Computed values

When Ti2PuNa3S6 [C2/m, no. 12] is calculated with r2SCAN, the saturation magnetisation μ_0M_s is 0.34 T and the spin polarization at the Fermi level is 100 %. We ran HSE06 on HgAgS [C2/m, no. 12] and found that its V/N is 26.0 Å³ per atom. We ran diffusion Monte Carlo on cohesion (with LDA's fixed nodes, against r²SCAN) on boron subarsenide (B6As) and found that its DMC correction to the cohesive energy is -0.11 eV per atom. We ran r2SCAN on a GaRuMg(110) slab [I4mm, no. 107] (film 11.2 angstroms in thickness) and found that its electron work function is 4.21 eV. When AlGa3Sb4 [P-43m, no. 215] is calculated with r2SCAN, the dE_g/dT due to thermal expansion at room temperature is -0.04 meV/K, the lattice expansion contribution to the zero-point renormalization of the band gap is -9 meV and the thermal expansion contribution to the band gap renormalization at room temperature (including zero-point expansion) is -14 meV. We ran PBEsol on InCr2C [P6_3/mmc, no. 194] and found that its net spin moment is 0.33 μB/atom. We ran r2SCAN on a GaPdYb(101) slab [Pnma, no. 62] (terminated by PdGa over Ga) and found that its electron work function is 3.98 eV. When V2PaErO8 [I-4, no. 82] is calculated with r2SCAN, the hole effective mass mh* in the (001) plane is 7.4 m0 and the m*h,∥c is 2.3 m0. We ran MACE-MPA-0 (machine-learned potential) on Ni7Ge [Pmm2, no. 25] and found that its lowest zone-center optical phonon frequency (negative if imaginary) is 112.7 cm-1. We ran r2SCAN on Co4Zr3Hf3 [Amm2, no. 38] and found that its 5d-projected local density of states at the Fermi level per eV per hafnium atom is 0.94, its 4d-projected local density of states at the Fermi level per eV per zirconium atom is 0.83 and its 3d-projected local density of states at the Fermi level per eV per cobalt atom is 0.58. When melt-quenched amorphous Al-Zn-Si-O (cation ratio Al:Zn:Si = 57:37:6) is calculated with r²SCAN+rVV10 (remark: a learned potential made the glass), the average Born effective charge of Al is 2.72 e, the average Born effective charge of O is -1.86 e, the average Born effective charge of Si is 3.18 e and the average Born effective charge of Zn is 2.06 e. When Ga2Mg5 [Ibam, no. 72] is calculated with r2SCAN, the mass density is 3.09 g/cm3, the energy above the convex hull of competing phases is -11 meV per atom, the E_coh is 2.18 eV per atom and the electronic density of states at the Fermi level N(EF) is 0.34 per eV per atom.